Calculated properties

Formula & Space group & Functional & Remark & Result \\
\hline
monoclinic ordered Cs₀.₅K₁.₅MgSn & Pm & r²SCAN shifted to the HSE06 gap & - & calculated onset above band gap 0.36 eV; onset of direct absorption at 10 per μm 1.47 eV; direct absorption at 589 nm 57 per μm; efficiency of an ideal solar cell 0.5 μm thick by direct absorption 10.1 % \\
rhombohedral GaCd₂SbO₆ & R3 & r²SCAN shifted to the HSE06 gap & - & calculated onset above band gap 0.77 eV; onset of direct absorption at 10 per μm 4.24 eV; direct absorption at 589 nm 0.00 per μm; efficiency of an ideal solar cell 0.5 μm thick by direct absorption 1.4 % \\
tetragonal HgTlI & P4/nmm & r²SCAN+rVV10 shifted to the HSE06 gap & - & calculated onset above band gap 1.55 eV; onset of direct absorption at 10 per μm 2.31 eV; direct absorption at 589 nm 3.3 per μm; efficiency of an ideal solar cell 0.5 μm thick by direct absorption 2.5 % \\
triclinic AuCsBr₆ & P-1 & r²SCAN+rVV10 shifted to the HSE06 gap & - & calculated onset above band gap 0.30 eV; onset of direct absorption at 10 per μm 2.60 eV; direct absorption at 589 nm 0.00 per μm; efficiency of an ideal solar cell 0.5 μm thick by direct absorption 12.7 % \\
rhombohedral NpIn₂HgBr₆ & R3 & r²SCAN+rVV10 shifted to the HSE06 gap & - & calculated onset above band gap 0.06 eV; onset of direct absorption at 10 per μm 1.93 eV; direct absorption at 589 nm 0.62 per μm; efficiency of an ideal solar cell 0.5 μm thick by direct absorption 26.8 % \\
orthorhombic MnY₂S₄ & Cmc2₁ & r²SCAN shifted to the HSE06 gap & - & calculated onset above band gap 0.56 eV; onset of direct absorption at 10 per μm 3.47 eV; direct absorption at 589 nm 0.00 per μm; efficiency of an ideal solar cell 0.5 μm thick by direct absorption 9.4 % \\
orthorhombic GaYSr₂Te₅ & Cmc2₁ & r²SCAN+rVV10 shifted to the HSE06 gap & - & calculated onset above band gap 0.09 eV; onset of direct absorption at 10 per μm 2.72 eV; direct absorption at 589 nm 4.3 per μm; efficiency of an ideal solar cell 0.5 μm thick by direct absorption 29.2 % \\
tetragonal EuFr₂Cl₄ & I4/mmm & r²SCAN+rVV10 shifted to the HSE06 gap & - & calculated onset above band gap 0.41 eV; onset of direct absorption at 10 per μm 3.83 eV; direct absorption at 589 nm 0.00 per μm; efficiency of an ideal solar cell 0.5 μm thick by direct absorption 4.2 % \\
monoclinic NbMnO₄ & P2/c & r²SCAN+U shifted to the HSE06 gap & - & calculated onset above band gap 0.02 eV; onset of direct absorption at 10 per μm 2.47 eV; direct absorption at 589 nm 1.6 per μm; efficiency of an ideal solar cell 0.5 μm thick by direct absorption 20.5 % \\
RbK2LiPb4 & Cmcm & r²SCAN shifted to the HSE06 gap & - & calculated onset above band gap 0.35 eV; onset of direct absorption at 10 per μm 1.14 eV; direct absorption at 589 nm 49 per μm; efficiency of an ideal solar cell 0.5 μm thick by direct absorption 7.6 % \\
tetragonal ordered BiOI₀.₂₅Cl₀.₇₅ & P4mm & r²SCAN+rVV10 shifted to the HSE06 gap & - & calculated onset above band gap 0.93 eV; onset of direct absorption at 10 per μm 4.00 eV; direct absorption at 589 nm 0.00 per μm; efficiency of an ideal solar cell 0.5 μm thick by direct absorption 2.1 % \\
triclinic MoK₂Cl₄F₂ & P-1 & r²SCAN+U shifted to the HSE06 gap & - & calculated onset above band gap 0.03 eV; onset of direct absorption at 10 per μm 4.02 eV; direct absorption at 589 nm 1.6 per μm; efficiency of an ideal solar cell 0.5 μm thick by direct absorption 11.8 % \\
orthorhombic Ba₅P₂OS & Cmc2₁ & r²SCAN+rVV10 shifted to the HSE06 gap & - & calculated onset above band gap 0.05 eV; onset of direct absorption at 10 per μm 2.41 eV; direct absorption at 589 nm 3.7 per μm; efficiency of an ideal solar cell 0.5 μm thick by direct absorption 30.1 % \\
monoclinic NpBi₂K₃Te₆ & C2/m & r²SCAN+rVV10 shifted to the HSE06 gap & - & calculated onset above band gap 0.35 eV; onset of direct absorption at 10 per μm 2.81 eV; direct absorption at 589 nm 0.00 per μm; efficiency of an ideal solar cell 0.5 μm thick by direct absorption 9.4 % \\
Tl4Sb2S5 & Cm & r²SCAN+rVV10 shifted to the HSE06 gap & - & calculated onset above band gap 0.44 eV; onset of direct absorption at 10 per μm 2.50 eV; direct absorption at 589 nm 6.2 per μm; efficiency of an ideal solar cell 0.5 μm thick by direct absorption 18.8 % \\
monoclinic iron tetraphosphide & C2/c & r²SCAN shifted to the HSE06 gap & - & calculated onset above band gap 0.22 eV; onset of direct absorption at 10 per μm 2.18 eV; direct absorption at 589 nm 8.5 per μm; efficiency of an ideal solar cell 0.5 μm thick by direct absorption 24.3 % \\
monoclinic V₄MgO₁₀ & Pm & r²SCAN+U shifted to the HSE06 gap & - & calculated onset above band gap 0.06 eV; onset of direct absorption at 10 per μm 2.81 eV; direct absorption at 589 nm 0.00 per μm; efficiency of an ideal solar cell 0.5 μm thick by direct absorption 10.4 % \\
Ba2ThS6 & P42/nmc & r²SCAN+rVV10 shifted to the HSE06 gap & - & calculated onset above band gap 0.37 eV; onset of direct absorption at 10 per μm 3.89 eV; direct absorption at 589 nm 0.00 per μm; efficiency of an ideal solar cell 0.5 μm thick by direct absorption 6.7 % \\
Pb2ReO5 & P2/c & r²SCAN shifted to the HSE06 gap & - & calculated onset above band gap 0.08 eV; onset of direct absorption at 10 per μm 1.39 eV; direct absorption at 589 nm 23 per μm; efficiency of an ideal solar cell 0.5 μm thick by direct absorption 29.6 % \\
monoclinic YTb₂Li₃Se₆ & C2/m & r²SCAN shifted to the HSE06 gap & 4f levels left out & calculated onset above band gap 1.14 eV; onset of direct absorption at 10 per μm 3.53 eV; direct absorption at 589 nm 0.00 per μm; efficiency of an ideal solar cell 0.5 μm thick by direct absorption 0.9 % \\
orthorhombic BiMgSr₂P & Cmc2₁ & r²SCAN+rVV10 shifted to the HSE06 gap & - & calculated onset above band gap 0.51 eV; onset of direct absorption at 10 per μm 2.44 eV; direct absorption at 589 nm 3.4 per μm; efficiency of an ideal solar cell 0.5 μm thick by direct absorption 17.6 % \\
YAgTe2 & P-421m & r²SCAN+rVV10 shifted to the HSE06 gap & - & calculated onset above band gap 0.51 eV; onset of direct absorption at 10 per μm 2.54 eV; direct absorption at 589 nm 2.5 per μm; efficiency of an ideal solar cell 0.5 μm thick by direct absorption 18.7 % \\
monoclinic Cu₂H₃F₆ & C2/c & r²SCAN shifted to the HSE06 gap & - & calculated onset above band gap 0.03 eV; onset of direct absorption at 10 per μm 0.68 eV; direct absorption at 589 nm 0.44 per μm \\
tetragonal Bi₂Ca₂Sr₂S & I4/mmm & r²SCAN shifted to the HSE06 gap with spin–orbit coupling & - & calculated onset above band gap 0.10 eV; onset of direct absorption at 10 per μm 1.50 eV; direct absorption at 589 nm 22 per μm; efficiency of an ideal solar cell 0.5 μm thick by direct absorption 24.6 % \\